First-principles data

SrIrP (P213) by HSE06 + spin-orbit coupling => undoped conductivity over relaxation time (300 K) 140 ×10¹⁸ per Ω m s, undoped conductivity over relaxation time (600 K) 140 ×10¹⁸ per Ω m s, undoped conductivity over relaxation time (900 K) 140 ×10¹⁸ per Ω m s
Ca3Cl8Hg (R-3m) by r2SCAN+rVV10 shifted to the HSE06 gap => refractive index at long wavelengths 1.76, electronic permittivity 3.11, refractive index at 589 nm 1.80, birefringence at long wavelengths 0.049, birefringence at 589 nm 0.052, Abbe number 31
BaCaGa4Pt2 (Amm2) by DFT (r2SCAN) => plasma frequency 3.87 eV, rms Fermi velocity 5.38 ×10⁵ m/s, resistivity times mean free path 19.2 ×10⁻¹⁶ Ω m², lowest plasma frequency 3.58 eV, highest plasma frequency 4.29 eV, resistivity times mean free path along best axis 15.9 ×10⁻¹⁶ Ω m²
Cd2Mg2Se3Te (C2), Li_Cd center, in the growth that favours it most by r2SCAN+rVV10 with HSE06 band edges (remark: further charges may be stable) => formation energy with Fermi level in mid gap 0.50 eV